We ran r²SCAN+U+rVV10 on CuCrF8 (Cmcm) and found that its conventional cell volume is 1110 Å³, its number of formula units Z is 8 and its volume per atom is 13.87 Å³. We ran r²SCAN on Y2GeSiO7 (Cm) and found that its unit cell volume is 298.3 Å³ and its number of atoms in the cell is 22. When rhombohedral CrI3 is calculated with r²SCAN+rVV10, the unit-cell volume (hexagonal axes, Z = 6) is 819.1 Å³. When Ba2ZrPbO6 (P4/mmm) is calculated with SevenNet-l3i5+D3(BJ) (machine-learned potential), the unit-cell volume (Z = 1) is 156.3 Å³ and the volume per atom is 15.63 Å³.